Computed values

| formula | space group | method | remark | magnetic moment [μB per formula unit] |
|---|---|---|---|---|
| ScInSe3 | Cmc21, No. 36 | rev-vdW-DF2 | - | 0.00 |
| beta′-TiCu4 | - | DFT-r2SCAN | - | 0.00 |
| RbLuSiO4 | P21, No. 4 | DFT-HSE06 | - | 0.00 |
| Rh2AlGe2 | P-3m1 | DFT-r2SCAN | - | 0.00 |
| caesium lithium sulphate | P4/nbm, No. 125 | DFT-r2SCAN | - | 0.00 |
| CsPd2P2 | P4/mmm, No. 123 | DFT-r2SCAN | - | 0.00 |
| Na2CdCrF7 | Ima2, No. 46 | DFT-r2SCAN | another spin order may be lower | 3.00 |
| perovskite potassium trifluorocuprate(II) | I4/mcm, No. 140 | r²SCAN+U | - | 0.00 |
| Pd3IrTe4 | P-3m1, No. 164 | DFT-r2SCAN | - | 0.00 |
| CaHfSb2 | R-3m, No. 166 | DFT-r2SCAN | - | 0.00 |
| Li4MnPd5 | P4/mmm, No. 123 | DFT-r2SCAN | not the ground state; doubtful: two programs disagree under PBEsol | 4.65 |
| triiron aluminide | Fm-3m, No. 225 | PBEsol+SOC | - | 5.78 |
| SnGeCl4 | Amm2, No. 38 | r²SCAN+rVV10 | - | 0.00 |
| orthorhombic antiperovskite Ba3GeO | - | DFT-HSE06 | - | 0.00 |
| CaMnFeP2 | I-4m2, No. 119 | DFT-PBE | - | 1.00 |
| CaAgAs | P-62m, No. 189 | DFT-PBE | - | 0.00 |